DFT results

Formula & Space group & Case & Functional & Result \\
\hline
orthorhombic GeSi$_{13}$C$_{14}$ & #25 & missing carbon atom ($\mathrm{v_{C}}$) & r2SCAN+rVV10, against HSE06's band edges & depth of the donor charge transition level from the CBM 0.36 eV; depth of the defect's deepest level from the nearer band edge 0.63 eV \\
monoclinic ordered AgGaSe$_{0.5}$S$_{1.5}$ & #5 & germanium at the selenium position ($\mathrm{Ge_{Se}}$) & r2SCAN, against HSE06's band edges & depth of the donor charge transition level from the CBM 1.42 eV; defect acceptor level above the valence band edge 1.29 eV; depth of the defect's deepest level from the nearer band edge 0.74 eV \\
trigonal Te & - & fluorine at an interstitial site ($\mathrm{F_{i}}$) & r2SCAN+rVV10, against HSE06's band edges & depth of the donor charge transition level from the CBM 0.32 eV; defect acceptor level above the valence band edge 0.28 eV; depth of the defect's deepest level from the nearer band edge 0.28 eV \\
rhombohedral Ba$_3$Mo$_2$O$_9$ (barium molybdenum oxide) & #167 & lithium at an interstitial site ($\mathrm{Li_{i}}$) & r2SCAN, against HSE06's band edges & depth of the donor charge transition level from the CBM 0.85 eV; depth of the defect's deepest level from the nearer band edge 0.85 eV \\
monoclinic KSi$_2$P$_3$ & #15 & cobalt at the silicon position ($\mathrm{Co_{Si}}$) & r2SCAN, against HSE06's band edges & depth of the donor charge transition level from the CBM 1.19 eV; defect acceptor level above the valence band edge 0.83 eV; depth of the defect's deepest level from the nearer band edge 0.83 eV \\
ZnAl2S4 & Fd-3m & interstitial H & r2SCAN, against HSE06's band edges & depth of the donor charge transition level from the CBM 1.12 eV; defect acceptor level above the valence band edge 2.31 eV; depth of the defect's deepest level from the nearer band edge 1.12 eV \\
orthorhombic YF3 & Pnma & interstitial O & r2SCAN, against HSE06's band edges & depth of the donor charge transition level from the CBM 8.00 eV; defect acceptor level above the valence band edge 4.45 eV; depth of the defect's deepest level from the nearer band edge 4.59 eV \\
ε-VO(PO$_4$) & #9 & manganese at the vanadium position ($\mathrm{Mn_{V}}$) & r2SCAN, against HSE06's band edges & depth of the donor charge transition level from the CBM 2.52 eV; defect acceptor level above the valence band edge 2.18 eV; depth of the defect's deepest level from the nearer band edge 1.12 eV \\
Mg5Te4Se & P3m1 & Bi on Te's site & r2SCAN+rVV10, against HSE06's band edges & depth of the donor charge transition level from the CBM 2.32 eV; defect acceptor level above the valence band edge 1.35 eV; depth of the defect's deepest level from the nearer band edge 1.35 eV \\
monoclinic V$_2$O$_5$ (vanadium oxide) & #12 & zirconium at the vanadium position ($\mathrm{Zr_{V}}$) & r2SCAN+rVV10, against HSE06's band edges & depth of the donor charge transition level from the CBM 1.60 eV; defect acceptor level above the valence band edge 1.54 eV; depth of the defect's deepest level from the nearer band edge 1.54 eV \\
orthorhombic Ge$_4$Se$_9$ & #29 & aluminum at the germanium position ($\mathrm{Al_{Ge}}$) & r2SCAN+rVV10, against HSE06's band edges & depth of the donor charge transition level from the CBM 2.04 eV; defect acceptor level above the valence band edge 0.49 eV; depth of the defect's deepest level from the nearer band edge 0.49 eV; defect luminescence band maximum 1.36 eV; classical capture barrier 1.07 eV \\
monoclinic GaSi$_3$Sb & #9 & hydrogen at an interstitial site ($\mathrm{H_{i}}$) & r2SCAN+rVV10, against HSE06's band edges & depth of the donor charge transition level from the CBM 0.49 eV; defect acceptor level above the valence band edge 0.39 eV; depth of the defect's deepest level from the nearer band edge 0.39 eV; ΔE$_{form}$(H_i, q = +1) at the VBM 1.26 eV \\
monoclinic LuYO$_2$(O$_2$) & #8 & hydrogen at an interstitial site ($\mathrm{H_{i}}$) & r2SCAN, against HSE06's band edges & depth of the donor charge transition level from the CBM 3.70 eV; depth of the defect's deepest level from the nearer band edge 2.15 eV; defect acceptor level above the valence band edge 2.15 eV; ΔE$_{form}$(H_i, q = +1) at the VBM -1.27 eV \\